Simulation summary

1. HfMoSb [I4/mmm], neutral antisite Mo on the Hf sublattice (MoHf), 30-atom cell, from the pure elements: rSCAN (remark: doubtful: it includes the strain energy of another functional's geometry) formation enthalpy 2.16 eV
2. KTlCl2 [P4/mmm], neutral Cl vacancy, 32-atom cell, from the pure elements: SevenNet-l3i5 (machine-learned potential) formation enthalpy 1.95 eV
3. Rb2CdO2 [Pbcn], neutral vacancy on the O sublattice (VO), O-rich: r²SCAN formation enthalpy 3.45 eV
4. Hf3Ti2S2Se8 [P3m1], neutral vacancy on the Ti sublattice (VTi) (next to 6 Se), 45-atom cell, from the pure elements: BEEF-vdW (remark: doubtful: it includes the strain energy of another functional's geometry) formation enthalpy 4.48 eV
5. Ti3V3C5N [P4/mmm], neutral vacancy on the C sublattice (v_C) (site 1 of 3), 48-atom cell, from the pure elements: r2SCAN+D3(BJ)-ATM (remark: doubtful: it includes the strain energy of another functional's geometry) formation enthalpy 0.43 eV
6. MgAu5Al [P4/mmm], neutral Mg vacancy, 28-atom cell, from the pure elements: r²SCAN (remark: doubtful) formation enthalpy 2.05 eV
7. GaAl5P3As3 [Pm], neutral interstitial H atom (H_i), 24-atom cell, from the pure elements: HSE (remark: doubtful: it includes the strain energy of another functional's geometry) formation enthalpy 2.02 eV
8. BaIr2Si2 [P2_1/c], neutral vacancy on the Si sublattice (VSi), site 4e at 0.44 0.65 0.69, Si-rich: r²SCAN formation enthalpy 3.73 eV
9. Zr2Re7N14 [Amm2], neutral vacancy on the N sublattice (VN), N-rich: r²SCAN formation enthalpy 0.87 eV
10. In5Ga2P5As2 [Imm2], neutral In vacancy (site 3 of 5), 28-atom cell, from the pure elements: optPBE-vdW (remark: doubtful: it includes the strain energy of another functional's geometry) formation enthalpy 2.54 eV
11. In3Ga4Sb7 [P1], neutral Sb vacancy (site 7 of 7), 28-atom cell, from the pure elements: r²SCAN (remark: doubtful: it includes the strain energy of another functional's geometry) formation enthalpy 2.77 eV
12. Ra2YMoO6 [Fm-3m], neutral interstitial H atom (H_i), 30-atom cell, from the pure elements: r²SCAN (remark: doubtful: the cell's symmetry or starting geometry may have kept it from a lower structure) formation enthalpy 2.56 eV
13. CrCo2GaC [P4/mmm], neutral antisite Ga on the Co sublattice (GaCo), 30-atom cell, from the pure elements: r²SCAN (remark: doubtful) formation enthalpy 1.77 eV
14. Ta2FeB2 [P4/mbm], neutral antisite Ta on the Fe sublattice (TaFe), 30-atom cell, from the pure elements: SevenNet-0 (machine-learned potential) formation enthalpy 1.03 eV
15. Sr2Pd6BSi [C2/m], neutral interstitial H atom (H_i), 30-atom cell, from the pure elements: HSE (remark: doubtful: it includes the strain energy of another functional's geometry) formation enthalpy 0.14 eV
16. Au5Ag3In6Sn2 [Pmm2], neutral antisite Sn on the In sublattice (SnIn) (site 1 of 4), 32-atom cell, from the pure elements: r²SCAN formation enthalpy 0.21 eV